First-principles data

Formula & Symmetry & Case & Method & Result \\
\hline
CoMnTeO6 & P42nm & - & r²SCAN+U & rms displacement at 298 K (Co, c) 0.053 Å; rms displacement at 298 K (Co, perpendicular to c) 0.064 Å; rms displacement at 298 K (Mn, c) 0.049 Å; rms displacement at 298 K (Mn, perpendicular to c) 0.054 Å; rms displacement at 298 K (Te, c) 0.046 Å; rms displacement at 298 K (Te, perpendicular to c) 0.049 Å \\
Ca3Ti2O7 & I4/mmm & electron transport & HSE06 + SOC & Seebeck coefficient at 900 K (doping 1e+18 per cm³) -642 μV/K; Seebeck coefficient at 900 K (doping 1e+19 per cm³) -444 μV/K; Seebeck coefficient at 900 K (doping 1e+20 per cm³) -249 μV/K; Seebeck coefficient at 900 K (doping 1e+21 per cm³) -76 μV/K \\